Task: estimate the r2SCAN+rVV10 result for Rb₂TlAgBr₄ (#63).
Answer: energy above hull (E_hull) 63 meV atom⁻¹, E_coh per atom 2.93 eV/atom, volumetric mass density 4.67 g/cm3 and ΔEf with SOC -1.261 eV/atom

Task: estimate the r2SCAN+rVV10 result for RbScPuCl₆ (#163).
Answer: Js 0.24 T

Task: estimate the r2SCAN+U+rVV10 result for In₃Cr₂Br₉ (#156).
Answer: energy above hull (E_hull) 37 meV atom⁻¹ and volumetric mass density 4.74 g/cm3

Task: estimate the r2SCAN+rVV10 result for the (0 1 0) facet of NbSe₅ (#63) (outermost layer 2 Se, subsurface Se).
Answer: surface energy σ 0.1 J/m2

Q: What does r²SCAN give for Nb₃MoN₃ (#71)?
A: The cell volume per atom is 12 Å3/atom.

Q: What does r²SCAN give for C15 NbCr₂ (#227)?
A: The avg. Bader vol. (Nb) is 14.8 Å3 and the avg. Bader vol. (Cr) is 13.3 Å3.

Task: estimate the r²SCAN result for Ti₃CrCo₄Si₄ (#189) (remark: the magnetic order is undecided).
Answer: magnetization M 0.1 μB per atom

Q: What does r²SCAN give for La₂Mg (#139)?
A: The cell volume per atom is 34 Å3/atom.

Q: What does r²SCAN give for La₂Pt₃GaGe₄ (#115)?
A: The number of 5d electrons per lanthanum atom in filled states is 2.1, the EF-referenced center of mass of the occupied La 5d partial DOS is -2.81 eV, the number of 4f electrons per lanthanum atom in filled states is 0.2, the EF-referenced center of mass of the occupied La 4f partial DOS is -1.94 eV, the number of 5d electrons per platinum atom in filled states is 8.9 and the EF-referenced center of mass of the occupied Pt 5d partial DOS is -3.92 eV.

Q: What does r2SCAN+rVV10 give for Sm₃CBr₅ (#2) (remark: 4f levels left out)?
A: The energy above hull (E_hull) is 0.0 meV atom⁻¹ and the volumetric mass density is 5.50 g/cm3.

Task: estimate the r2SCAN+rVV10 shifted to the HSE06 gap result for C₁₂H₁₉NO₇ (#4).
Answer: long-wavelength refractive index 1.59, ε∞ 2.52, refractive index n (λ = 589 nm) 1.60, static electronic birefringence 0.076, optical birefringence at 589 nm 0.080 and Abbe number 66

Task: estimate the r²SCAN result for Rb₃Ho(PO₄)₂ (#164).
Answer: P–O nearest-neighbor distance 1.51 Å, Ho–O nearest-neighbor distance 2.23 Å and Rb–O nearest-neighbor distance 2.72 Å

Q: What does r²SCAN give for Hᵢ in β-Si₃N₄ (#176)?
A: The transition level (+/−) above Ev is 2.68 eV.

In experiments on unstrained Mo (Im-3m), the band gap is 0 eV (a metal, no gap).
Q: What does GGA-PBEsol give for Mo (uniaxially strained by +1.2% along [001])?
A: The theoretical bandgap is 0.0 eV.

Q: What does r2SCAN+SOC give for mobile holes (h⁺) in Ba₂PtZrO₆ (#225)?
A: The thermoelectric power (TEP) at 300 K with doping of 1e+18 per cubic centimetre is 701 μV K⁻¹, the thermoelectric power (TEP) at 300 K with doping of 1e+19 per cubic centimetre is 503 μV K⁻¹, the thermoelectric power (TEP) at 300 K with doping of 1e+20 per cubic centimetre is 307 μV K⁻¹ and the thermoelectric power (TEP) at 300 K with doping of 1e+21 per cubic centimetre is 132 μV K⁻¹.

Q: What does r2SCAN+rVV10 with HSE06 band edges give for the La₂SiO₅ (010)/YPO₄ (100) heterojunction?
A: The ΔEv (La₂SiO₅ relative to YPO₄) is 0.875 eV and the ΔEc (La₂SiO₅ relative to YPO₄) is -0.754 eV.